First-principles data

According to r2SCAN meta-GGA, Pt2La5Ge5 [C2/m, #12] (remark: metallic, and in good metals electrons carry most of the heat) has a bulk/shear modulus ratio of 2.48, a longitudinal sound velocity of 3.75 km/s, a shear-wave speed cs of 1.92 km/s, a mean acoustic wave velocity of 2.15 km/s, a Debye temperature (ΘD) of 218 K and a glass limit of κ_lat of 0.49 W m⁻¹ K⁻¹.
At the r2SCAN meta-GGA level, Be2MgSe3 [Cc, #9] shows a bulk/shear modulus ratio of 1.88, a longitudinal sound velocity of 5.44 km/s, a shear-wave speed cs of 3.03 km/s, a mean acoustic wave velocity of 3.38 km/s, a Debye temperature (ΘD) of 371 K and a glass limit of κ_lat of 0.87 W m⁻¹ K⁻¹.
At the r²SCAN+U level, FeTlF4 [C2/c, #15] shows a bulk/shear modulus ratio of 2.07, a longitudinal sound velocity of 3.15 km/s, a shear-wave speed cs of 1.71 km/s, a mean acoustic wave velocity of 1.91 km/s, a Debye temperature (ΘD) of 230 K and a glass limit of κ_lat of 0.60 W m⁻¹ K⁻¹.
According to r2SCAN meta-GGA, Pt4Y3Ca [Pm, #6] (remark: metallic, and in good metals electrons carry most of the heat) has a bulk/shear modulus ratio of 2.82, a longitudinal sound velocity of 3.79 km/s, a shear-wave speed cs of 1.86 km/s, a mean acoustic wave velocity of 2.09 km/s, a Debye temperature (ΘD) of 221 K and a glass limit of κ_lat of 0.53 W m⁻¹ K⁻¹.